Calculated properties

Task: estimate the HSE06 result for nickel replacing zinc in Zn₃SeS₂ [No. 9] (site 4a: 0.02 0.41 0.01).
Answer: ε(0/-1) − E_v 2.11 eV and E_c − ε(0/-1) 0.88 eV

Task: estimate the r2SCAN with HSE06 band edges result for aluminum replacing tin in Zn₂SnSiAs₄ [No. 82].
Answer: ε(0/-1) − E_v 0.02 eV and E_c − ε(0/-1) 1.34 eV

Q: What does DD-RSH-CAM give for carbon replacing arsenic in MgHgSn₂As₄ [No. 82]?
A: The ε(0/-1) − E_v is 0.01 eV and the E_c − ε(0/-1) is 0.49 eV.

Q: What does HSE06 give for O vacancy in BaSr2AlO4F [I4/mcm]?
A: The ε(+2/+1) − E_v is 2.45 eV, the E_c − ε(+2/+1) is 3.67 eV, the ε(+1/0) − E_v is 3.28 eV, the E_c − ε(+1/0) is 2.84 eV, the ε(0/-1) − E_v is 5.97 eV and the E_c − ε(0/-1) is 0.15 eV.

Q: What does r2SCAN with HSE06 band edges give for a native oxygen interstitial in corundum-type Mg₄Nb₂O₉?
A: The ε(+3/+2) − E_v is 0.35 eV, the E_c − ε(+3/+2) is 4.92 eV, the ε(+2/+1) − E_v is 0.45 eV, the E_c − ε(+2/+1) is 4.82 eV, the ε(+1/0) − E_v is 1.17 eV and the E_c − ε(+1/0) is 4.10 eV.

Task: estimate the HSE06 result for copper replacing beryllium in β-BeO (remark: further charges may be stable).
Answer: ε(+1/0) − E_v 0.96 eV, E_c − ε(+1/0) 8.18 eV, ε(0/-1) − E_v 4.14 eV, E_c − ε(0/-1) 5.00 eV, ε(-1/-3) − E_v 8.45 eV and E_c − ε(-1/-3) 0.69 eV

Task: estimate the HSE06 result for S on Zn's site in Zn3P2S8 [P-4n2] (site 4h at 0 0.5 0.02).
Answer: ε(+1/0) − E_v 0.18 eV, E_c − ε(+1/0) 3.28 eV, ε(0/-1) − E_v 1.65 eV, E_c − ε(0/-1) 1.81 eV, ε(-1/-2) − E_v 1.86 eV and E_c − ε(-1/-2) 1.60 eV

Task: estimate the r2SCAN+rVV10 with HSE06 band edges result for Fe on W's site in WMoS4 [P-3m1] (remark: further charges may be stable).
Answer: ε(+1/0) − E_v 0.32 eV, E_c − ε(+1/0) 1.02 eV, ε(0/-1) − E_v 0.56 eV and E_c − ε(0/-1) 0.78 eV

Q: What does HSE06 give for antisite sulfur on the aluminum sublattice in Ag₂AlBS₄ [No. 82] (remark: further charges may be stable)?
A: The ε(-1/-3) − E_v is 2.11 eV and the E_c − ε(-1/-3) is 1.12 eV.

Task: estimate the HSE06 result for antimony replacing germanium in rutile GeO₂ [No. 136] (remark: further charges may be stable).
Answer: ε(+1/0) − E_v 3.74 eV and E_c − ε(+1/0) 0.02 eV

Q: What does HSE06 give for oxygen replacing arsenic in AgIn₂AsS₂ [No. 119]?
A: The ε(+1/0) − E_v is 0.80 eV and the E_c − ε(+1/0) is 0.00 eV.

Task: estimate the DD-RSH-CAM result for aluminum replacing germanium in orthorhombic GeS₂ (site 8a: 0 0 0).
Answer: ε(+1/0) − E_v 0.72 eV, E_c − ε(+1/0) 3.66 eV, ε(0/-1) − E_v 1.26 eV and E_c − ε(0/-1) 3.12 eV

Q: What does r2SCAN with HSE06 band edges give for iron replacing bismuth in LaBiO₄ [No. 15] (remark: further charges may be stable)?
A: The ε(0/-1) − E_v is 2.29 eV, the E_c − ε(0/-1) is 0.16 eV, the ε(-1/-3) − E_v is 2.33 eV and the E_c − ε(-1/-3) is 0.13 eV.

Q: What does HSE06 give for Sb vacancy in Ca2Sb2S5 [P21/c] (site 4e at 0.12 0.74 0.57)?
A: The ε(+1/-1) − E_v is 0.84 eV, the E_c − ε(+1/-1) is 1.30 eV, the ε(-1/-2) − E_v is 1.18 eV, the E_c − ε(-1/-2) is 0.96 eV, the ε(-2/-3) − E_v is 1.38 eV and the E_c − ε(-2/-3) is 0.76 eV.

Q: What does HSE06 give for cobalt replacing scandium in Sr₂ScSbO₆ [No. 14] (remark: further charges may be stable)?
A: The ε(-1/-2) − E_v is 5.42 eV and the E_c − ε(-1/-2) is 0.29 eV.

Task: estimate the r2SCAN+rVV10 with HSE06 band edges result for Ca vacancy in SrCa2P2 [P-3m1].
Answer: ε(-1/-2) − E_v 0.69 eV and E_c − ε(-1/-2) 1.63 eV